According to r²SCAN shifted to the HSE06 gap, AsBe2Ge2P3 [C2, monoclinic] has a theoretical onset above band gap of 1.25 eV, an onset of direct absorption at 10 per μm of 3.07 eV, a direct absorption at 589 nm of 0.036 per μm and an efficiency of an ideal solar cell 0.5 μm thick by direct absorption of 5.1 %.